Calculated properties

Compound	Space group	Case	Functional	Work function [eV]
FeZn2	P4/mmm	(111) surface	DFT-r2SCAN	4.17